Computed values

Formula  Symmetry  Method  Result
orthorhombic Ag$_2$Te$_3$  No. 43  PBEsol  cell volume 1151 Å³; number of atoms in the cell 40; volume per atom 28.78 Å³
monoclinic AgMg$_{23}$Cd$_7$InO$_{32}$  No. 8  r2SCANh  cell volume (Z = 2) 1641 Å³; volume per atom 12.82 Å³
tetragonal Hf$_4$CuZn  No. 123  r2SCAN+SOC  volume of the unit cell (Z = 1) 113.9 Å³
trigonal RbEr(SO$_4$)$_2$  No. 147  r2SCAN  unit cell volume 195.4 Å³; number of formula units Z 1
GaCCl  P-3m1  LDA  cell volume V 87.74 Å³; number of atoms in the cell 6
cubic CoRhGa$_2$  No. 225  PBEsol  unit cell volume 200.6 Å³; number of formula units Z 4
hexagonal Ir$_2$Si  No. 189  PET-OMat-S (machine-learned potential)  volume of the unit cell 128.4 Å³; number of atoms in the cell 9
hexagonal Zr$_2$WRe$_3$  No. 194  PBEsol  volume of the conventional unit cell 208.6 Å³; number of atoms in the cell 12; volume per atom 17.38 Å³
orthorhombic TaW  No. 67  r2SCAN  volume of the conventional unit cell 135.2 Å³; number of atoms in the cell 8
orthorhombic titanium disilicide  No. 71  r2SCAN  unit cell volume (Z = 2) 83.58 Å³
triclinic Li$_2$CaMgBr$_4$Cl$_2$  No. 1  LDA  volume of the unit cell (10 atoms) 228.0 Å³
triclinic NaTe  No. 2  PBEsol  volume of the conventional unit cell 137.5 Å³; number of atoms in the cell 4